DFT results

compound	space group	case	method	remark	result
Ti$_3$O$_3$N$_2$	Cmcm, No. 63	electrons in the conduction band	HSE06 with spin–orbit coupling	-	highest power factor over relaxation time (300 K) 11 ×10¹⁰ W/(m K² s); highest power factor over relaxation time (600 K) 28 ×10¹⁰ W/(m K² s); highest power factor over relaxation time (900 K) 43 ×10¹⁰ W/(m K² s)
Sn$_2$PO$_4$Cl	Ama2, No. 40	hole-type charge carriers	r2SCAN with spin–orbit coupling	-	highest power factor over relaxation time (with a coefficient of at least 100 microvolt per K, 300 K) 9.2 ×10¹⁰ W/(m K² s)
AlGaZnTe$_4$	I$\bar{4}$, No. 82	hole-type charge carriers	HSE06 with spin–orbit coupling	-	highest power factor over relaxation time (300 K) 6.5 ×10¹⁰ W/(m K² s); highest power factor over relaxation time (600 K) 19 ×10¹⁰ W/(m K² s); highest power factor over relaxation time (900 K) 36 ×10¹⁰ W/(m K² s)
Zn$_4$Si$_2$O$_7$(OH)$_2$·H$_2$O	Imm2, No. 44	electrons in the conduction band	r2SCAN with spin–orbit coupling	-	highest power factor over relaxation time (300 K) 2.7 ×10¹⁰ W/(m K² s); highest power factor over relaxation time (600 K) 7.6 ×10¹⁰ W/(m K² s); highest power factor over relaxation time (900 K) 14 ×10¹⁰ W/(m K² s)
HfRu$_2$Si	Fm$\bar{3}$m, No. 225	hole-type charge carriers	r2SCAN with spin–orbit coupling	The undoped crystal's own electrons and holes change the coefficient by 10 μV/K or more up to 10¹⁹ per cm³ at 600 K and up to 10¹⁹ at 900 K, and the second set's often at heavier doping and lower temperature too. Those values hang on the gap, and on giving electrons and holes the same relaxation time. HSE06 gives these bands a gap of 0.80 eV	highest power factor over relaxation time (with a coefficient of at least 100 microvolt per K, 300 K) 4.6 ×10¹⁰ W/(m K² s)
Na7Al3O8	P-1	electrons	r2SCAN with spin–orbit coupling	-	highest power factor over relaxation time (300 K) 2.7 ×10¹⁰ W/(m K² s); highest power factor over relaxation time (600 K) 7.7 ×10¹⁰ W/(m K² s); highest power factor over relaxation time (900 K) 14 ×10¹⁰ W/(m K² s)
NaKSO$_4$	P$\bar{3}$m1, No. 164	hole-type charge carriers	r2SCAN with spin–orbit coupling	The holes are so heavy that they may hop rather than move in bands, which the calculation assumes	highest power factor over relaxation time (300 K) 21 ×10¹⁰ W/(m K² s); highest power factor over relaxation time (600 K) 22 ×10¹⁰ W/(m K² s); highest power factor over relaxation time (900 K) 21 ×10¹⁰ W/(m K² s)
CuScTe2	R3m	holes	r2SCAN with spin–orbit coupling	The undoped crystal's own electrons and holes change the coefficient by 10 μV/K or more up to 10¹⁹ per cm³ at 300 K, up to 10²⁰ at 600 K and up to 10²⁰ at 900 K, and the second set's often at heavier doping and lower temperature too. Those values, of which some even have their sign reversed, hang on the overlap, and on giving electrons and holes the same relaxation time. r2SCAN can close a real gap. HSE06 gives these bands a gap of 0.40 eV	highest power factor over relaxation time (300 K) 3.2 ×10¹⁰ W/(m K² s); highest power factor over relaxation time (600 K) 9.1 ×10¹⁰ W/(m K² s); highest power factor over relaxation time (900 K) 18 ×10¹⁰ W/(m K² s)
Zn$_2$HgMgSe$_4$	I$\bar{4}$2m, No. 121	hole-type charge carriers	HSE06 with spin–orbit coupling	-	highest power factor over relaxation time (with a coefficient of at least 100 microvolt per K, 600 K) 27 ×10¹⁰ W/(m K² s)
Cd2Sn2AsP3	C2	electrons	r2SCAN with spin–orbit coupling	The undoped crystal's own electrons and holes change the coefficient by 10 μV/K or more up to 10¹⁸ per cm³ at 900 K, and the second set's often at heavier doping and lower temperature too. Those values hang on the gap, and on giving electrons and holes the same relaxation time. r2SCAN usually makes a gap too narrow. HSE06 gives these bands a gap of 0.99 eV	highest power factor over relaxation time (with a coefficient of at least 100 microvolt per K, 900 K) 5.0 ×10¹⁰ W/(m K² s)
Cu$_2$AgPSe$_4$	I$\bar{4}$2m, No. 121	hole-type charge carriers	r2SCAN with spin–orbit coupling	The undoped crystal's own electrons and holes change the coefficient by 10 μV/K or more up to 10¹⁸ per cm³ at 600 K and up to 10¹⁹ at 900 K, and the second set's often at heavier doping and lower temperature too. Those values, of which some even have their sign reversed, hang on the gap, and on giving electrons and holes the same relaxation time. r2SCAN usually makes a gap too narrow. HSE06 gives these bands a gap of 1.22 eV	highest power factor over relaxation time (with a coefficient of at least 100 microvolt per K, 300 K) 21 ×10¹⁰ W/(m K² s)
CaB$_{12}$H$_{12}$	C2/c, No. 15	electrons in the conduction band	HSE06 with spin–orbit coupling	-	highest power factor over relaxation time (300 K) 3.3 ×10¹⁰ W/(m K² s); highest power factor over relaxation time (600 K) 8.1 ×10¹⁰ W/(m K² s); highest power factor over relaxation time (900 K) 13 ×10¹⁰ W/(m K² s)
Sr$_2$NO$_6$H$_3$	P$\bar{6}$2m, No. 189	hole-type charge carriers	r2SCAN with spin–orbit coupling	The holes are so heavy that they may hop rather than move in bands, which the calculation assumes	highest power factor over relaxation time (300 K) 15 ×10¹⁰ W/(m K² s); highest power factor over relaxation time (600 K) 26 ×10¹⁰ W/(m K² s); highest power factor over relaxation time (900 K) 31 ×10¹⁰ W/(m K² s)
AlGa$_2$N$_3$	Imm2, No. 44	electrons in the conduction band	HSE06 with spin–orbit coupling	-	highest power factor over relaxation time (300 K) 2.0 ×10¹⁰ W/(m K² s); highest power factor over relaxation time (600 K) 5.5 ×10¹⁰ W/(m K² s); highest power factor over relaxation time (900 K) 10 ×10¹⁰ W/(m K² s)
In$_2$Ag$_2$Te$_3$S	C2, No. 5	electrons in the conduction band	r2SCAN with spin–orbit coupling	The undoped crystal's own electrons and holes change the coefficient by 10 μV/K or more up to 10¹⁸ per cm³ at 900 K, and the second set's often at heavier doping and lower temperature too. Those values hang on the gap, and on giving electrons and holes the same relaxation time. r2SCAN usually makes a gap too narrow. HSE06 gives these bands a gap of 0.94 eV	highest power factor over relaxation time (with a coefficient of at least 100 microvolt per K, 900 K) 5.5 ×10¹⁰ W/(m K² s)
HgBeS2	Pna21	electrons	r2SCAN with spin–orbit coupling	-	highest power factor over relaxation time (300 K) 2.0 ×10¹⁰ W/(m K² s); highest power factor over relaxation time (600 K) 5.5 ×10¹⁰ W/(m K² s); highest power factor over relaxation time (900 K) 9.7 ×10¹⁰ W/(m K² s)
Ni$_4$Ti$_3$Sb$_4$	I$\bar{4}$2m, No. 121	electrons in the conduction band	r2SCAN with spin–orbit coupling	The undoped crystal's own electrons and holes change the coefficient by 10 μV/K or more up to 10¹⁸ per cm³ at 600 K and up to 10¹⁹ at 900 K, and the second set's often at heavier doping and lower temperature too. Those values hang on the gap, and on giving electrons and holes the same relaxation time. HSE06 gives these bands a gap of 0.81 eV	highest power factor over relaxation time (300 K) 11 ×10¹⁰ W/(m K² s); highest power factor over relaxation time (600 K) 34 ×10¹⁰ W/(m K² s); highest power factor over relaxation time (900 K) 55 ×10¹⁰ W/(m K² s)
Pb$_2$K$_2$O$_3$	I2$_1$3, No. 199	hole-type charge carriers	HSE06 with spin–orbit coupling	-	highest power factor over relaxation time (300 K) 2.2 ×10¹⁰ W/(m K² s); highest power factor over relaxation time (600 K) 5.8 ×10¹⁰ W/(m K² s); highest power factor over relaxation time (900 K) 10 ×10¹⁰ W/(m K² s)
AlGaSbAs	R3m, No. 160	hole-type charge carriers	r2SCAN with spin–orbit coupling	The undoped crystal's own electrons and holes change the coefficient by 10 μV/K or more up to 10¹⁹ per cm³ at 300 K, up to 10¹⁹ at 600 K and up to 10²⁰ at 900 K, and the second set's often at heavier doping and lower temperature too. Those values, of which some even have their sign reversed, hang on the gap, and on giving electrons and holes the same relaxation time. r2SCAN usually makes a gap too narrow. HSE06 gives these bands a gap of 0.04 eV	highest power factor over relaxation time (300 K) 3.9 ×10¹⁰ W/(m K² s); highest power factor over relaxation time (600 K) 14 ×10¹⁰ W/(m K² s); highest power factor over relaxation time (900 K) 28 ×10¹⁰ W/(m K² s)
ordered Mg$_{0.5}$Cd$_{0.5}$Te	I$\bar{4}$2d, No. 122	electrons in the conduction band	r2SCAN with spin–orbit coupling	-	highest power factor over relaxation time (300 K) 1.6 ×10¹⁰ W/(m K² s); highest power factor over relaxation time (600 K) 4.3 ×10¹⁰ W/(m K² s); highest power factor over relaxation time (900 K) 8.7 ×10¹⁰ W/(m K² s)
YPO4	P21/c	holes	HSE06 with spin–orbit coupling	The holes are so heavy that they may hop rather than move in bands, which the calculation assumes	highest power factor over relaxation time (300 K) 11 ×10¹⁰ W/(m K² s); highest power factor over relaxation time (600 K) 15 ×10¹⁰ W/(m K² s); highest power factor over relaxation time (900 K) 15 ×10¹⁰ W/(m K² s)
MgCa$_3$Se$_4$	P4/mmm, No. 123	electrons in the conduction band	r2SCAN with spin–orbit coupling	-	highest power factor over relaxation time (with a coefficient of at least 100 microvolt per K, 300 K) 5.0 ×10¹⁰ W/(m K² s); highest power factor over relaxation time (with a coefficient of at least 100 microvolt per K, 600 K) 16 ×10¹⁰ W/(m K² s)
RhSbS$_4$	C2/m, No. 12	hole-type charge carriers	HSE06 with spin–orbit coupling	-	highest power factor over relaxation time (300 K) 9.6 ×10¹⁰ W/(m K² s); highest power factor over relaxation time (600 K) 25 ×10¹⁰ W/(m K² s); highest power factor over relaxation time (900 K) 43 ×10¹⁰ W/(m K² s)
SnZnAsP	Cc, No. 9	hole-type charge carriers	r2SCAN with spin–orbit coupling	The undoped crystal's own electrons and holes change the coefficient by 10 μV/K or more up to 10¹⁸ per cm³ at 900 K, and the second set's often at heavier doping and lower temperature too. Those values hang on the gap, and on giving electrons and holes the same relaxation time. r2SCAN usually makes a gap too narrow. HSE06 gives these bands a gap of 1.14 eV	highest power factor over relaxation time (with a coefficient of at least 100 microvolt per K, 300 K) 8.3 ×10¹⁰ W/(m K² s); highest power factor over relaxation time (with a coefficient of at least 100 microvolt per K, 600 K) 35 ×10¹⁰ W/(m K² s)